wurtzite GaSb / PBEsol / unit cell volume 114.1 Å³ / number of formula units Z 2
orthorhombic Li₂CuPO₄ (Pmn2₁) / r²SCAN / unit cell volume 161.0 Å³ / number of atoms in the cell 16 / volume per atom 10.06 Å³
cubic Nb₂MoRu (Fm-3m) / MS2 / unit cell volume (Z = 4) 258.8 Å³ / volume per atom 16.18 Å³
monoclinic LaB₃O₆ (C2/c) / r2SCANh / unit cell volume (40 atoms) 420.4 Å³
half-Heusler ScPtSb (F-43m) / PBEsol / unit cell volume 251.6 Å³ / number of formula units Z 4
lacunar spinel GaV₄S₈ (F-43m) / optB86b-vdW / unit cell volume 886.6 Å³ / number of formula units Z 4
Cr3Cu7 (C2/m) / r²SCAN (remark: not the ground state) / unit cell volume 240.7 Å³ / number of formula units Z 2
trigonal Mg₃ZnCd₂Te₆ (P31m) / PBEsol / unit cell volume (12 atoms) 391.8 Å³
WMo4ReC6 (P-62m) / r²SCAN / unit cell volume 123.2 Å³ / number of atoms in the cell 12
orthorhombic Al₃N₂Sb (Immm) / r²SCAN / unit cell volume 178.7 Å³ / number of formula units Z 2
ScAlO3 (R-3c) / PBE / unit cell volume (hexagonal axes) 291.0 Å³ / number of atoms in the cell 30
cubic As₃BN₄ (P-43m) / SevenNet-0 (machine-learned potential) / unit cell volume (Z = 1) 80.98 Å³